CrMn<sub>2</sub>SnN (P4/mmm, tetragonal) was studied in r2SCAN meta-GGA, where its computed SOC-corrected band gap equals 0.00 eV.
Within MACE-MPA-0 (machine-learned potential), Co<sub>2</sub>ZrSi<sub>2</sub> (I4/mmm, tetragonal) is found to have a formation energy of -0.8 eV per atom.
Within r2SCAN meta-GGA, the (121) surface plane of calcium thiosilicate (Ca<sub>2</sub>SiS<sub>4</sub>) (Pnma, orthorhombic) (S-terminated, with 2 S beneath) is found to have an occupied surface-state energy referenced to the valence band top of 0.79 eV, an empty surface state depth below E<sub>C</sub> of 0.22 eV and a direction-averaged surface stress (tensile positive) of 0.3 N/m.
Y<sub>2</sub>ScRu<sub>2</sub> (Immm, orthorhombic) was studied in r2SCAN meta-GGA (remark: metallic, and in good metals electrons carry most of the heat), where its bulk modulus divided by modulus of rigidity equals 3.11, its speed of longitudinal sound waves equals 4.57 km s⁻¹, its shear wave velocity equals 2.17 km s⁻¹, its average sound velocity equals 2.44 km s⁻¹, its Debye temperature T<sub>D</sub> equals 262 K and its glass limit of κ<sub>lat</sub> equals 0.64 W/(m K).
A Te<sub>Zn</sub> center in Zn<sub>8</sub>TeSe<sub>7</sub> (F-43m, cubic) (Wyckoff 16e, x = 0.62, y = 0.62, z = 0.62) was studied in r²SCAN with HSE06 band edges (remark: further charges may be stable), where its N<sub>unpaired</sub> (q = +2) equals 0.00, its N<sub>unpaired</sub> (q = +1) equals 1, its N<sub>unpaired</sub> (q = 0) equals 0.00, its N<sub>unpaired</sub> (q = -1) equals 1 and its N<sub>unpaired</sub> (q = -2) equals 0.00.
Mg<sub>5</sub>GaAl<sub>2</sub> (Cmcm, orthorhombic) was studied in r2SCAN meta-GGA, where its real part of the relative permittivity at 633 nm equals -36 and its dielectric loss factor ε″ at 633 nm wavelength equals 17.
Ca<sub>2</sub>Ni<sub>2</sub>Ga (Immm, orthorhombic) was studied in r2SCAN meta-GGA, where its calcium electric field gradient (V<sub>zz</sub>) equals -2.41 ×10²¹ V/m², its EFG asymmetry (Ca) equals 0.57, its magnitude of the Ca quadrupole coupling constant equals 2.38 MHz, its highest nuclear quadrupole resonance frequency of calcium equals 0.493 MHz, its nickel electric field gradient (V<sub>zz</sub>) equals -4.47 ×10²¹ V/m² and its EFG asymmetry (Ni) equals 0.20.
Mo<sub>3</sub>Cr<sub>3</sub>C (Fd-3m, cubic) was studied in r2SCAN meta-GGA, where its Mo 4d orbital occupancy per atom equals 5.1, its barycentre of the filled part of the Mo 4d band referenced to the Fermi energy equals -2.89 eV, its Cr 3d orbital occupancy per atom equals 5.1, its barycentre of the filled part of the Cr 3d band referenced to the Fermi energy equals -2.18 eV, its C 2p orbital occupancy per atom equals 3.2 and its barycentre of the filled part of the C 2p band referenced to the Fermi energy equals -4.99 eV.